First-principles data

SrCu2O2 in I41/amd, No. 141, temperature: 300 / DFT-PBEsol / lattice thermal conductivity κl parallel to c at T = 300 K from Boltzmann transport calculations with the PBEsol functional 2.25 W/mK